[phonons at Γ and the response to a field (r2SCAN)] Mg2Zn3SeS4 (space group I-4m2, #119): static permittivity, as AMSET was given it = 7.8, polar phonon's effective energy = 42 meV